Calculated properties

Within r2SCAN+U, monoclinic Ho2NiB4O10 (space group P21/c, monoclinic) is found to have a d_NN(B–O) of 1.41 Å, a d_NN(Ni–O) of 2.00 Å and a d_NN(Ho–O) of 2.21 Å.

Within r2SCAN+rVV10, hexagonal Cs2S (space group P63/mmc, hexagonal) is found to have a d_NN(Cs–S) of 3.34 Å and a shortest Cs–Cs bond length of 3.81 Å.

Within r2SCAN+rVV10, hexagonal MoSeS (space group P-6m2, hexagonal) is found to have a d_NN(Mo–S) of 2.42 Å and a d_NN(Mo–Se) of 2.51 Å.

Ti3Rh4Zn (space group R-3m) was studied in r2SCAN, where its d_NN(Ti–Rh) equals 2.59 Å and its d_NN(Rh–Zn) equals 2.68 Å.

Within r2SCAN, LaScNi4Ga2 (space group P-6m2) is found to have a d_NN(Ni–Ga) of 2.43 Å, a d_NN(Sc–Ni) of 2.52 Å and a d_NN(La–Ni) of 2.97 Å.

α-CrO(OH) (space group R3m, rhombohedral) was studied in r2SCAN+U+rVV10, where its d_NN(O–H) equals 1.05 Å and its d_NN(Cr–O) equals 1.97 Å.

Within r2SCAN, orthorhombic HfRuGe2 (space group Pbam, orthorhombic) is found to have a d_NN(Ru–Ge) of 2.43 Å, a shortest Ge–Ge bond length of 2.45 Å and a d_NN(Hf–Ge) of 2.68 Å.

orthorhombic Sr2Sb2O5 (space group Pnma, orthorhombic) was studied in r2SCAN, where its d_NN(Sb–O) equals 1.93 Å and its d_NN(Sr–O) equals 2.51 Å.

ScCo5 (space group F-43m) was studied in r2SCAN, where its shortest Co–Co bond length equals 2.37 Å and its d_NN(Sc–Co) equals 2.78 Å.

La2MgZn2 (space group P4/mbm) was studied in r2SCAN, where its shortest Zn–Zn bond length equals 2.89 Å, its d_NN(La–Zn) equals 3.12 Å and its d_NN(Mg–Zn) equals 3.22 Å.

monoclinic Na3PuHf2Te6 (space group C2/m, monoclinic) was studied in r2SCAN+rVV10, where its d_NN(Hf–Te) equals 2.91 Å, its d_NN(Na–Te) equals 3.07 Å and its d_NN(Pu–Te) equals 3.12 Å.

hexagonal MgAlCm3S7 (space group P63, hexagonal) was studied in r2SCAN, where its d_NN(Al–S) equals 2.23 Å, its d_NN(Mg–S) equals 2.54 Å and its Cm–S nearest-neighbor distance equals 2.80 Å.

triclinic PdTeI2 (space group P-1, triclinic) was studied in r2SCAN+rVV10, where its d_NN(Pd–Te) equals 2.60 Å, its d_NN(Pd–I) equals 2.74 Å and its d_NN(Te–I) equals 2.88 Å.

orthorhombic Ca3Ir4Si4 (space group Immm, orthorhombic) was studied in r2SCAN, where its d_NN(Ir–Si) equals 2.33 Å, its d_NN(Ca–Ir) equals 3.09 Å and its d_NN(Ca–Si) equals 3.12 Å.

Within r2SCAN, monoclinic Zr2TeSe2 (space group C2/c, monoclinic) is found to have a d_NN(Zr–Se) of 2.67 Å and a d_NN(Zr–Te) of 2.93 Å.

half-Heusler MgNiBi (space group F-43m) was studied in r2SCAN, where its d_NN(Mg–Ni) equals 2.68 Å and its d_NN(Ni–Bi) equals 2.68 Å.

monoclinic Ba2Sr(BO3)2 (space group C2/m, monoclinic) was studied in r2SCAN, where its d_NN(B–O) equals 1.38 Å, its d_NN(Sr–O) equals 2.45 Å and its d_NN(Ba–O) equals 2.78 Å.

Within r2SCAN, UTeS (space group Pnma) is found to have a d_NN(U–S) of 2.79 Å and a d_NN(U–Te) of 3.22 Å.

Within r2SCAN, orthorhombic Pd14ZnAs (space group Amm2, orthorhombic) is found to have a d_NN(Pd–As) of 2.54 Å, a d_NN(Pd–Zn) of 2.57 Å and a shortest Pd–Pd bond length of 2.68 Å.

Within r2SCAN, monoclinic Cu2VO3(AsO4) (space group Cm, monoclinic) is found to have a d_NN(V–O) of 1.66 Å, a d_NN(As–O) of 1.68 Å and a d_NN(Cu–O) of 1.86 Å.

Within r2SCAN, tetragonal ScTaRu2 (space group P4/mmm, tetragonal) is found to have a d_NN(Ta–Ru) of 2.71 Å and a d_NN(Sc–Ru) of 2.80 Å.

rhombohedral La2Pd6Ge (space group R-3m, rhombohedral) was studied in r2SCAN, where its d_NN(Pd–Ge) equals 2.50 Å and its d_NN(La–Pd) equals 2.97 Å.

tetragonal K3Cd16 (space group P4/nnc, tetragonal) was studied in r2SCAN, where its shortest Cd–Cd bond length equals 2.89 Å and its d_NN(K–Cd) equals 3.61 Å.

monoclinic C8H12CdN10O2 (space group Cc, monoclinic) was studied in r2SCAN+rVV10, where its d_NN(N–H) equals 1.04 Å, its d_NN(C–H) equals 1.09 Å, its d_NN(C–O) equals 1.23 Å, its shortest N–N bond length equals 1.29 Å, its d_NN(C–N) equals 1.33 Å and its d_NN(Cd–N) equals 2.24 Å.

monoclinic NaIrF5 (space group C2/c, monoclinic) was studied in r2SCAN, where its d_NN(Ir–F) equals 1.91 Å and its d_NN(Na–F) equals 2.23 Å.

orthorhombic Ta3Mo13 (space group Amm2, orthorhombic) was studied in r2SCAN, where its shortest Mo–Mo bond length equals 2.71 Å and its d_NN(Ta–Mo) equals 2.74 Å.

Within r2SCAN, orthorhombic HfTa14Nb (space group Cmmm, orthorhombic) is found to have a shortest Ta–Ta bond length of 2.81 Å, a d_NN(Hf–Ta) of 2.87 Å and a d_NN(Ta–Nb) of 2.87 Å.

C9H16B9CoP2 (space group P-1) was studied in r2SCAN+rVV10, where its d_NN(C–H) equals 1.08 Å, its d_NN(B–H) equals 1.19 Å, its shortest C–C bond length equals 1.37 Å, its d_NN(B–P) equals 2.00 Å and its d_NN(Co–C) equals 2.02 Å.

tetragonal CrMn2Rh (space group P4/mmm, tetragonal) was studied in r2SCAN, where its d_NN(Cr–Mn) equals 2.64 Å and its d_NN(Mn–Rh) equals 2.64 Å.

trigonal Li3ScP2 (space group P-3m1, trigonal) was studied in r2SCAN, where its d_NN(Li–P) equals 2.40 Å, its shortest Li–Li bond length equals 2.51 Å and its d_NN(Sc–P) equals 2.77 Å.

tetragonal PaCu4Al2 (space group I4/mmm, tetragonal) was studied in r2SCAN, where its shortest Cu–Cu bond length equals 2.46 Å, its shortest Al–Al bond length equals 2.54 Å and its d_NN(Pa–Cu) equals 2.77 Å.

Within r2SCAN, trigonal Eu2LuS3 (space group P-3m1, trigonal) is found to have a d_NN(Lu–S) of 2.73 Å and a d_NN(Eu–S) of 2.87 Å.